First-principles data

monoclinic V₃Ni₄P₄ (Pm) was studied in r2SCAN, where its elastic constant (C11) equals 275 GPa, its elastic constant (C12) equals 128 GPa, its elastic constant (C13) equals 116 GPa, its elastic constant (C22) equals 270 GPa, its elastic constant (C23) equals 136 GPa and its elastic constant (C33) equals 360 GPa.
monoclinic Sc₄Ga₅Si₃ (Cm) was studied in PET-OMAD-S (machine-learned potential), where its bulk modulus equals 81 GPa.
Within SevenNet-0 (machine-learned potential), MgSc2CAs (P4/mmm) is found to have a bulk modulus of 95 GPa.
Within r2SCAN, orthorhombic BaNiSn₃ (Pmn2₁) is found to have a volume of 27.2 Å³/atom.
Within r2SCAN, cubic PrPt₄In (F-43m) is found to have a shear modulus of 52 GPa and a Young's modulus of 140 GPa.
cubic Rh₄Sn₃Pb₅ (P-43m) (+2.4% uniaxial strain along [110]) was studied in r2SCAN, where its energy relative to the unstrained cell equals 1.484 meV/atom and its uniaxial stress, positive in tension equals 1.080 GPa.
ZrPtSn (F-43m) was studied in r2SCAN, where its electronic permittivity by r2SCAN equals 15.59.
alumina covered by crystalline Pt₃Tc, with 2 O/nm² at the interface was studied in r2SCAN (remark: a learned potential made the glass; this method failed its lab check), where its effective work function equals 5.698 eV.
zirconium(0001) on top of yttrium monosilicide (001), lattice match 4 was studied in r2SCAN+rVV10, where its work of separation equals 2.68 J/m², its shortest distance across equals 2.73 Å and its contact potential equals 1.18 eV.
Holes in rhombohedral BaCa₂V₂O₈ (R-3) was studied in r2SCAN + spin-orbit coupling (remark: The holes are so heavy that they may hop rather than move in bands, which the calculation assumes), where its Seebeck coefficient at 600 K (doping 1e+18 per cm³) equals 873 μV/K, its Seebeck coefficient at 600 K (doping 1e+19 per cm³) equals 675 μV/K, its Seebeck coefficient at 600 K (doping 1e+20 per cm³) equals 476 μV/K and its Seebeck coefficient at 600 K (doping 1e+21 per cm³) equals 278 μV/K.
Within r2SCAN, orthorhombic ZrPt₄ (Imma) is found to have a unscreened plasma energy of free electrons of 3.64 eV, a least unscreened plasma energy over polarisations of 2.76 eV, a lowest plasmon of 12.02 eV, a sunlight absorbed by an opaque piece of 40 %, a daylight through a 10 nm film of 15 % and a width of hyperbolic range of 0.00 eV.
pyrite-type SiN₂ (-1.2% biaxial strain in the (001) plane) was studied in HSE06 (remark: doubtful), where its hole mass (harmonic mean over directions) equals 0.672 m_e.
Within r2SCAN, tetragonal SmIr₂Si₂ (I4/mmm) is found to have a rms displacement at 298 K (Sm, c) of 0.065 Å, a rms displacement at 298 K (Sm, perpendicular to c) of 0.068 Å, a rms displacement at 298 K (Ir, c) of 0.063 Å, a rms displacement at 298 K (Ir, perpendicular to c) of 0.050 Å, a rms displacement at 298 K (Si, c) of 0.063 Å and a rms displacement at 298 K (Si, perpendicular to c) of 0.062 Å.
monoclinic CuTcBr₆ (C2/m) was studied in r2SCAN+U+rVV10, where its mean spins with what they induce (Cu) equals 0.90 μB and its mean spins with what they induce (Tc) equals 2.9 μB.
Within HSE06, tetragonal Sr₂CuGe₂O₇ (110) (P-42₁m) (Sr termination above 2 O, from the bulk band edges) is found to have a surface electron affinity of 2.30 eV.
Within r2SCAN+rVV10, orthorhombic RhGeTe₄ (Cmc2₁) is found to have a resistivity times mean free path along worst axis of 108 ×10⁻¹⁶ Ω m².